Simulation summary

With DFT-r2SCAN, we obtain for Ba3Ti2S7 (I4/mmm) a minimum optical phonon frequency ω_min at the Γ point (imaginary modes negative) of -110.0 cm⁻¹.
With DFT-r2SCAN, we obtain for pyrite-type RuS2 (Pa-3) a modulus of rigidity of 132 GPa, a modulus of elasticity of 319 GPa, a Poisson's ratio of 0.21, a ρ of 6.14 g/cc, a modulus of hydrostatic compression of 183 GPa and a universal anisotropy of 0.40. As measured, it has a density of 6.248 g/cm³ (laurite, X-ray density).
With DFT-r2SCAN, we obtain for YSc2Se (Cmcm) a bulk resistivity times mean free path along the axis where the product is largest of 83.5 ×10⁻¹⁶ Ω m² and a charge-current spin polarization Pj of 43 %.
With DFT-r2SCAN, we obtain for ScMgGa4 (Immm) a minimum Ga–Ga interatomic distance of 2.54 angstrom, a distance between the nearest magnesium and gallium atoms of 2.86 angstrom and a distance between the nearest scandium and gallium atoms of 2.93 angstrom.
Calculations on delafossite CuO2Rh with DD-r²SCANH with spin-orbit coupling yield a DD-r2SCANH minimum direct gap minus fundamental gap of 0.60 eV.
Calculations on substitutional Ga on the Co site in inverse Heusler CoFe2Ge (site fraction 1/8) with DFT (LDA) yield an electronic DOS in a window of about ±0.4 eV centered on the Fermi energy of 0.780 states/eV per atom, a spin polarization P close to the Fermi level of -20.03 %, a total spin moment per cell of 38.14 μB and a highest spin magnetic moment among all atomic sites of 2.490 μB.
Calculations on the CrGaNbO6 (110) surface (P4_2nm) (terminated by 3 O, with Ga2Cr2Nb2O6 beneath, from the bulk band edges) with DFT-r2SCAN yield an E_vac − E_VBM of 6.37 eV.
Calculations on Ag3La2Mg (P-3m1) with DFT-r2SCAN yield a cell volume per atom of 25.1 Å³ per atom.